The Mössbauer hyperfine parameters of 193Ir in monoclinic TiIrO4 (#7) was studied in r²SCAN, where its mean isomer shift δ with respect to metallic iridium equals -1.07 mm/s.
Within r²SCAN, the Mössbauer hyperfine parameters of 193Ir in orthorhombic Rh5Ir3 (#25) is found to have a mean isomer shift δ with respect to metallic iridium of 0.44 mm/s.